Simulation summary

formula; symmetry; theory; 450 nm reflectance [%]; 550 nm reflectance [%]; 633 nm reflectance [%]; 650 nm reflectance [%]
CuAg4; P4/nmm; r²SCAN; 74; 89; 94; 94